Computed values

TaNi5 (Cmmm) by r2SCAN meta-GGA => density of states within about 0.2 eV of the Fermi level 0.792 states/eV per atom